Calculated properties

| formula | space group | functional | smallest direct gap from quasiparticle self-consistent GW [eV] |
|---|---|---|---|
| orthorhombic Rb2MgSiTe2Se2 | Fmm2 | QSGW | 4.09 |
| triclinic Nb2O2BrF5 | P-1 | QSGW | 4.31 |